DFT results

* cubic IrPb2 [No. 225]: r2SCAN meta-GGA volume 24.3 Å3/atom
* monoclinic Ca2MgRh2Sn3 [No. 8]: r2SCAN meta-GGA average Bader volume of Ca 14.4 Å^3, average Bader volume of Mg 8.1 Å^3, average Bader volume of Rh 27.5 Å^3, average Bader volume of Sn 28.3 Å^3
* orthorhombic BaSc2Te4 [No. 62], tellurium vacancy, site 4c at 0.38 0.25 0.53, in the growth that favours it most: r2SCAN+rVV10 with HSE06 band edges (remark: further charges may be stable) energy of defect formation with the Fermi level at the gap centre 1.07 eV
* CaLaY2In4 [R-3m]: r2SCAN meta-GGA ρλ product along the least favorable axis 26.2 ×10⁻¹⁶ Ω m²
* tetragonal Au2C3Zr4 [No. 123]: r2SCAN meta-GGA crystal density 9.53 g/cm³, signed distance to the hull of all other phases (positive above) 164 meV/atom, E_coh 6.54 eV atom⁻¹, DOS at the Fermi level 0.30 per eV per atom
* orthorhombic LaPSi [No. 63]: r2SCAN meta-GGA ⟨q_Bader⟩(La) 1.64 e, ⟨q_Bader⟩(Si) 0.06 e, ⟨q_Bader⟩(P) -1.70 e
* hexagonal CHf [No. 194]: r2SCAN meta-GGA volume 13.1 Å3/atom
* SnSe2/ZrNBr heterobilayer: r2SCAN+rVV10 with HSE06 band edges (remark: this method failed a lab check: barrier for holes) valence-band offset (bottom layer minus the top layer) -0.497 eV